Simulation summary

RuCoGeSi in P2₁, No. 4 was studied in MACE-MPA-0 (machine-learned potential), where its unit cell volume equals 103.0 Å³ and its number of formula units Z equals 2.
Within PET-OMat-S (machine-learned potential), stannite Ag₂ZnGeSe₄ is found to have a unit cell volume of 412.0 Å³ and a number of formula units Z of 2.
Within AM05, CMn₂ in P3̄m1, No. 164 is found to have a unit cell volume of 28.44 Å³ and a number of atoms in the cell of 3.
ZrTiO₄ in P2₁/m, No. 11 was studied in r2SCAN (remark: doubtful: the cell's symmetry or starting geometry may have kept it from a lower structure), where its unit cell volume equals 137.6 Å³ and its number of atoms in the cell equals 12.
Bi₂Si₂O₇ in C2/m, No. 12 was studied in r²SCANh, where its unit cell volume equals 302.9 Å³ and its number of formula units Z equals 2.
Within B3LYP, cubic perovskite BaZrO₃ is found to have a unit cell volume of 75.80 Å³ and a number of atoms in the cell of 5.
Y₄HfN₅ in C2/m, No. 12 was studied in r2SCAN, where its unit cell volume (Z = 2) equals 277.6 Å³ and its volume per atom equals 13.88 Å³.
Pb2SeS in C2/m was studied in LDA, where its unit cell volume equals 412.1 Å³ and its number of formula units Z equals 4.